Q: What does DFT (r2SCAN) give for Ti2CoH6 in Fm-3m?
A: The volume of the unit cell is 236.5 Å³ and the number of formula units Z is 4.

Q: What does DFT (r2SCAN) give for RbCr₅Te₈ in C2/m?
A: The volume of the unit cell is 780.1 Å³ and the number of atoms in the cell is 28.

Q: What does r2SCAN+rVV10 give for Cr₃O₄F₂ in P4₂/mnm?
A: The volume of the unit cell is 179.1 Å³, the number of atoms in the cell is 18 and the volume per atom is 9.950 Å³.

Q: What does r2SCAN+rVV10 give for Co₂ClI₅ in Amm2?
A: The volume of the unit cell is 495.9 Å³ and the number of atoms in the cell is 16.

Q: What does DFT (r2SCAN) give for V₅Ga₃ in I4̄m2?
A: The volume of the unit cell (Z = 2) is 218.1 Å³.

Q: What does DFT (r2SCAN) give for ThPCl in P4/nmm?
A: The volume of the unit cell is 171.9 Å³, the number of atoms in the cell is 6 and the volume per atom is 28.65 Å³.

Task: estimate the hybrid DFT (HSE06) result for Rb2ScSbSe4 in P2/m.
Answer: volume of the unit cell (Z = 1) 233.7 Å³

Q: What does DFT-LDA give for Zn₂Sc₂S₂Se₃ in P3̄m1?
A: The volume of the unit cell (9 atoms) is 197.3 Å³.

Q: What does DFT (PBEsol) give for Mg₂SiGe₂ in R3m?
A: The volume of the unit cell (hexagonal axes, Z = 6) is 728.5 Å³.

Task: estimate the DFT (r2SCAN) result for SmRuGe in P4/nmm.
Answer: volume of the unit cell (6 atoms) 123.5 Å³

Q: What does DFT (r2SCAN) give for LiFe₂Ni₆Ge₄ in P6/mmm?
A: The volume of the unit cell is 164.3 Å³ and the number of formula units Z is 1.

Q: What does DFT-LDA give for CdBiO2Cl in Cmcm?
A: The volume of the unit cell (20 atoms) is 337.8 Å³ and the volume per atom is 16.89 Å³.